{"compound": "HfHSeI", "space_group": "R3m, #160", "method": "r2SCAN+rVV10", "conduction-band effective mass [m₀]": 0.80}
{"compound": "CaNbSi2O7", "space_group": "C2, #5", "method": "r2SCAN", "conduction-band effective mass [m₀]": 6.10}
{"compound": "Na3ScCr2Te6", "space_group": "C2/m, #12", "method": "r2SCAN+rVV10", "conduction-band effective mass [m₀]": 2.70}
{"compound": "Mg7HgO8", "space_group": "Cmmm", "method": "WC", "conduction-band effective mass [m₀]": 0.31}